First-principles data

When ZrMoS4 (Pmmn) (uniaxially strained by +1.2% along [100]) is calculated with rVV10, the lowest optical phonon frequency at Γ (imaginary shown as negative) is 23.17 cm^-1.
When LiEuBr4 (I41/a) is calculated with r²SCAN+rVV10, the m(Eu) is 6.38 μB and the m(Br) is -0.09 μB.
We ran r²SCAN+U on AgCuFeCrO4 (P2/c) and found that its formation energy from the elements is -1.46 eV/atom.
When Zr3Ti6CN2 (C2/m) (+2.4% isotropic strain within the (001) plane) is calculated with HSE06, the electronic density of states near the Fermi level (within about 0.4 eV) is 0.477 states/eV per atom, the strain energy E_s is 16.41 meV per atom and the average in-plane stress (tensile positive) is 6.839 GPa.
We ran r²SCAN+rVV10 on C7H7CaNO6 (C2/c) and found that its E above hull is 149 meV per atom, its cohesive energy of the solid is 5.18 eV/atom and its D_calc is 1.80 g/cm³.
When BiSbTe2S (R3m) is calculated with HSE06+SOC, the intrinsic conductivity per unit relaxation time (σ/τ) at T = 600 K is 0.61 ×10¹⁸ per Ω m s and the intrinsic conductivity per unit relaxation time (σ/τ) at T = 900 K is 1.6 ×10¹⁸ per Ω m s.
We ran r²SCAN+rVV10 and r²SCAN on Cd4TeSeS2 (I-42m) and found that its dimensionless Fröhlich coupling strength for electrons is 0.407, its conduction-band polaron binding energy is 12 meV, its effective mass of the electron polaron is 0.12 m0, its Fröhlich polaron coupling constant for holes is 0.931 and its binding energy of the hole polaron is 28 meV.
We ran HSE06 on IrAl4 (R-3m) and found that its lowest optical phonon frequency at Γ (imaginary shown as negative) is 93.85 cm^-1.
When CaIn2Te4 (I4/m) is calculated with r²SCAN+rVV10, the in-plane (ab) electron effective mass is 0.34 m0 and the conduction-band effective mass along c is 0.25 m0.
When KBa3TaO6 (R-3c) is calculated with r2SCAN, the m* of holes parallel to the (001) plane is 7.0 m0 and the effective hole mass along the crystallographic c axis is 9.2 m0.
We ran PBEsol on Pd6AlBi (Amm2) and found that its volume per atom is 15.5 Å^3/atom.
We ran SevenNet-l3i5 (machine-learned potential) on Fe2Ni3Cu (P4/mmm) and found that its formation energy from the elements is -0.04 eV/atom.